First-principles data

1. Li2ReCl6 (space group R-3, no. 148): MACE-MPA-0+D3(BJ) (machine-learned potential) cell volume (hexagonal axes, 27 atoms) 596.2 Å³
2. CaPd8Cu4 (space group I4/mmm): r2SCAN cell volume 388.7 Å³, number of atoms in the cell 26
3. LaInN2 (space group I-42d, no. 122): HSE06 cell volume 294.2 Å³, number of atoms in the cell 16, volume per atom 18.39 Å³
4. MgO: PET-OMat-S (machine-learned potential) cell volume (Z = 4) 77.13 Å³
5. NbCo4Al3 (space group P4/mmm, no. 123): MACE-MPA-0 (machine-learned potential) cell volume (8 atoms) 98.76 Å³
6. Cu3VSe4 (space group P-43m): PET-MAD-S 1.6 (machine-learned potential) cell volume 175.7 Å³, number of atoms in the cell 8
7. CrCo2Ge (space group Fm-3m): PBEsol cell volume 181.1 Å³, number of atoms in the cell 16
8. HfFeZn2 (space group R-3m, no. 166): r2SCAN cell volume (hexagonal axes, 180 atoms) 2750 Å³
9. ThN (space group P4/nmm, no. 129): r2SCAN cell volume (Z = 2) 101.2 Å³, volume per atom 25.30 Å³
10. CaLaO(BO3) (space group P-62m): r2SCAN cell volume 285.4 Å³, number of atoms in the cell 21
11. SrCa5Ga4As8 (space group C2): r²SCAN+D3(BJ) cell volume 874.2 Å³, number of atoms in the cell 36
12. Mg4Mn3Ga3 (space group Pmma, no. 51): r2SCAN cell volume 352.6 Å³, number of formula units Z 2
13. orthorhombic Ba2In2O5: MACE-MPA-0 (machine-learned potential) cell volume (Z = 4) 640.5 Å³, volume per atom 17.79 Å³
14. NdYSc2O6 (space group P2_1/m, no. 11): r2SCAN cell volume (20 atoms) 252.4 Å³, volume per atom 12.62 Å³
15. CdZn3O4 (space group P3m1): SevenNet-l3i5+D3(BJ) (machine-learned potential) cell volume 105.5 Å³, number of atoms in the cell 8
16. Ba3NiTa2O9 (space group P-3m1, no. 164): PBE+U cell volume (Z = 1) 209.2 Å³, volume per atom 13.95 Å³
17. VPd2 (space group Immm, no. 71): rMS-RPBEl cell volume 84.57 Å³, number of atoms in the cell 6
18. InGa3Te4 (space group P3m1, no. 156): SevenNet-l3i5+D3(BJ) (machine-learned potential) cell volume 495.8 Å³, number of formula units Z 2
19. Pd5Hg4Sb (space group P4/mmm): PBEsol cell volume 173.1 Å³, number of formula units Z 1
20. HfSiO4 (space group R-3m, no. 166): PBE cell volume (hexagonal axes, 36 atoms) 839.5 Å³, volume per atom 23.32 Å³
21. LaB5P (space group P4mm, no. 99): PET-OMat-S (machine-learned potential) cell volume (7 atoms) 82.57 Å³
22. SrIrO4 (space group C2/c, no. 15): MACE-MPA-0 (machine-learned potential) cell volume (24 atoms) 369.0 Å³, volume per atom 15.37 Å³
23. CsRb2VTe4 (space group Pnma, no. 62): r²SCAN+rVV10 cell volume (32 atoms) 1310 Å³
24. Sb4Si3S12 (space group P23, no. 195): r2SCAN cell volume (19 atoms) 725.0 Å³